DFT results

| Crystal | Symmetry | Functional | Remark | Result |
|---|---|---|---|---|
| InGa₂Al₃P₆ | Pmm2 | DFT-PBEsol | doubtful | ε∞ (isotropic average) 9.479; Tr(κL)/3 at 300 K 26.09 W/m·K; isotopically pure lattice thermal conductivity κ_pure at 300 K, averaged over x, y and z 26.45 W/m·K; orientationally averaged refractive index in the long-wavelength limit 3.079 |
| Cd₆S₅Se | Pmm2 | DFT-PBEsol | doubtful | ε∞ (isotropic average) 6.703; Tr(κL)/3 at 300 K 8.770 W/m·K; isotopically pure lattice thermal conductivity κ_pure at 300 K, averaged over x, y and z 9.006 W/m·K; orientationally averaged refractive index in the long-wavelength limit 2.589 |
| Li2AcBSe3S | Cm | DFT (r2SCAN) | - | ε∞ (isotropic average) 5.806; orientationally averaged refractive index in the long-wavelength limit 2.410 |
| Ga4CO4 | Cmc21 | DFT-PBEsol | - | ε∞ (isotropic average) 4.096; orientationally averaged refractive index in the long-wavelength limit 2.024 |